1. Co2 Hf3 Si3 in Cmcm, no. 63: r²SCAN electronic density of states at the Fermi level N(E_F) 0.50 per eV per atom
2. Ni16 Si7 Ti6 in Fm3̄m, no. 225: r²SCAN electronic density of states at the Fermi level N(E_F) 0.58 per eV per atom
3. B2 Ir5 Mg2 Zn1 in P4/mbm, no. 127: r²SCAN electronic density of states at the Fermi level N(E_F) 0.30 per eV per atom
4. Ag1 Ba2 Mg3 Sn4 in P4̄m2, no. 115: r²SCAN electronic density of states at the Fermi level N(E_F) 0.33 per eV per atom
5. Bi3 Ca1 Ti1 in Pbcm, no. 57: r²SCAN+rVV10 electronic density of states at the Fermi level N(E_F) 0.46 per eV per atom
6. Ag5 Ga2 Zn5 in C2/m, no. 12: r²SCAN electronic density of states at the Fermi level N(E_F) 0.24 per eV per atom
7. Ga1 Mn1 Ta1 in Imma, no. 74: r²SCAN electronic density of states at the Fermi level N(E_F) 0.31 per eV per atom
8. Ir3 Rh5 in Pmm2, no. 25: r²SCAN electronic density of states at the Fermi level N(E_F) 1.09 per eV per atom
9. C1 Co1 Ga1 La2 in P4/mmm, no. 123: r²SCAN electronic density of states at the Fermi level N(E_F) 0.45 per eV per atom
10. TaCo2Rh in P4/mmm: r²SCAN electronic density of states at the Fermi level N(E_F) 0.68 per eV per atom
11. Mg1 Sc1 Zn4 in P6/mmm, no. 191: r²SCAN electronic density of states at the Fermi level N(E_F) 0.47 per eV per atom
12. Bi3 Cu1 Ti2 in P4̄m2, no. 115: r²SCAN electronic density of states at the Fermi level N(E_F) 0.67 per eV per atom